Computed values

crystal & space group & case & method & remark & result \\
\hline
LaIr$_2$GeSi & I4mm, tetragonal & - & LDA (VWN) & - & density of states within about 0.2 eV of the Fermi level 0.376 states/eV per atom \\
HfNbIr$_4$Zn$_2$ & P4/mmm, tetragonal & - & DFT (LDA) & - & density of states within about 0.2 eV of the Fermi level 0.295 states/eV per atom \\
Sc3CoGa3Ge2 & P-62m & +1.5% uniaxial strain along [1-100] & DFT-PBEsol & - & density of states within about 0.2 eV of the Fermi level 0.314 states/eV per atom; energy relative to the unstrained cell 1.833 meV/atom; uniaxial stress, positive in tension 2.330 GPa \\
VFePdNi & P2/m, monoclinic & - & DFT-r2SCAN & doubtful & density of states within about 0.2 eV of the Fermi level 0.694 states/eV per atom; mean Fermi velocity 3.037 10⁵ m/s; spin polarisation near the Fermi level -18.11 %; shear modulus (Hill average) 86.92 GPa; Young's modulus (Hill average) 221.0 GPa; largest spin moment on one atom 3.134 μB \\
SnPbGe$_2$ & Pmc2$_1$, orthorhombic & +1.6% isotropic strain within the (001) plane & MN15-L & - & density of states within about 0.2 eV of the Fermi level 0.082 states/eV per atom \\
LaFeIrSn$_2$ & I-4m2, tetragonal & - & DFT (LDA) & not the ground state & density of states within about 0.2 eV of the Fermi level 1.313 states/eV per atom; spin polarisation near the Fermi level -34.49 %; largest spin moment on one atom 2.011 μB \\
WRu & Pm-3m, cubic & in the TiRu lattice & SCAN & - & density of states within about 0.2 eV of the Fermi level 1.276 states/eV per atom; mean Fermi velocity 4.786 10⁵ m/s; spin polarisation near the Fermi level 24.98 %; largest spin moment on one atom 0.491 μB \\
PtNi$_3$ & R-3m, rhombohedral & (10-10) facet, 4.5 Å slab & HISS & - & density of states within about 0.2 eV of the Fermi level 0.253 states/eV per atom; spin polarisation near the Fermi level -14.55 %; largest spin moment on one atom 1.355 μB \\